Simulation summary

Formula  Symmetry  Method  Result
intermetallic YNi₂In  P6₃/mmc  r2SCAN  unit cell volume 141.1 Å³; number of formula units Z 2; volume per atom 17.64 Å³
manganese phosphide Mn₃P  I4/mmm  r2SCAN  unit cell volume 94.96 Å³; number of atoms in the cell 8
Zn₂SiTe₄  I4̄  HSEsol  unit cell volume (14 atoms) 400.5 Å³
In3AlSb2As2  P3m1  PET-MAD-S 1.6 (machine-learned potential)  unit cell volume (8 atoms) 241.7 Å³
Al2BN2P  Imm2  r2SCAN  unit cell volume 133.6 Å³; number of formula units Z 2; volume per atom 11.13 Å³
In₅NAs₄  Cm  SevenNet-l3i5 (machine-learned potential)  unit cell volume (20 atoms) 522.0 Å³
silver indium gallium selenide Ag₃InGa₈Se₁₄  Cm  r2SCAN+rVV10  unit cell volume (Z = 2) 1301 Å³
cesium rubidium lithium iodide CsRbLi₄I₆  C2/m  PBE  unit cell volume 895.6 Å³; number of atoms in the cell 24; volume per atom 37.32 Å³
Heusler Ru2TiSn  Fm-3m  PET-OMATPES (a learned potential that was trained on r2SCAN), at its own relaxed structure and not DFT's  unit cell volume (Z = 4) 245.0 Å³
intermetallic Co₁₂NiPd₃  P6̄m2  PET-OMat-S (machine-learned potential)  unit cell volume (16 atoms) 188.8 Å³
LaYO₂I₂  Imma  r2SCAN+rVV10  unit cell volume (Z = 4) 601.7 Å³
cesium gold telluride CsAu₃Te₂  P3̄m1  PET-OMat-S (machine-learned potential)  unit cell volume 239.2 Å³; number of atoms in the cell 6; volume per atom 39.87 Å³
NbMo3Se8  Pmm2  r2SCAN+D3(BJ)  unit cell volume (12 atoms) 249.3 Å³
zinc-blende GaP  F4̄3m  GFN1-xTB (tight binding)  unit cell volume 180.2 Å³; number of atoms in the cell 8
Al₄SnGeSi₂O₁₄  Cm  r2SCAN  unit cell volume (44 atoms) 473.6 Å³; volume per atom 10.76 Å³
Ti2Ta2In  I4/mmm  r2SCAN  unit cell volume (Z = 2) 182.1 Å³
gold indium antimonide Au₆InSb  Pmm2  PBEsol  unit cell volume 146.9 Å³; number of atoms in the cell 8; volume per atom 18.36 Å³
Ti  Fddd  TM  unit cell volume 136.9 Å³; number of atoms in the cell 8
lithium copper aluminum sulfide LiCuAl₂S₄  Pmn2₁  r2SCAN  unit cell volume 303.7 Å³; number of atoms in the cell 16
Ga2SbSe4  P4/nnc  HSE06+D3  unit cell volume 692.7 Å³; number of formula units Z 4
Zr2Ru3CoSi2Ge  Amm2  HSE06  unit cell volume 266.5 Å³; number of formula units Z 2
NaNpH₂Cl₈  P1̄  r2SCAN+rVV10  unit cell volume (12 atoms) 300.1 Å³; volume per atom 25.01 Å³
gallium aluminum phosphide GaAlP₂  P3m1  SevenNet-l3i5 (machine-learned potential)  unit cell volume 250.2 Å³; number of formula units Z 3
zirconium tin antimonide Zr₅Sn₂Sb₂  Cmcm  r2SCAN  unit cell volume 803.5 Å³; number of formula units Z 4
iron germanide FeGe₂  P4₂/mnm  HSE06  unit cell volume 96.76 Å³; number of formula units Z 2
BaCoTeO6  C2/c  r2SCAN+U  unit cell volume (Z = 4) 518.4 Å³; volume per atom 14.40 Å³
tungsten chromium oxide W₃CrO₁₂  Cm  LDA  unit cell volume 424.1 Å³; number of atoms in the cell 32
intermetallic MgPdZnIn  Pmmm  r2SCAN  unit cell volume 68.48 Å³; number of atoms in the cell 4
hafnium titanium tantalum nitride Hf₃Ti₂TaN₆  P6₃/mmc  r2SCAN  unit cell volume 259.2 Å³; number of formula units Z 2
intermetallic MoNi₂Al  Fm3̄m  PET-OMat-S (machine-learned potential)  unit cell volume (16 atoms) 205.9 Å³; volume per atom 12.87 Å³
GaB2As3  P3m1  rMS-RPBEl  unit cell volume (Z = 1) 100.7 Å³; volume per atom 16.78 Å³
scandium indium gallium nitride ScIn₂Ga₂N₅  Imm2  r2SCAN  unit cell volume 273.0 Å³; number of formula units Z 2